Q: What does rVV10 give for tetragonal In<sub>8</sub>Bi<sub>2</sub>NiCu (I4/mmm, No. 139) (remark: doubtful: it includes the strain energy of another functional's geometry)?
A: The energy of mixing from NiBiIn4 and CuBiIn4 in the P4/mmm structure is 1.412 meV/atom.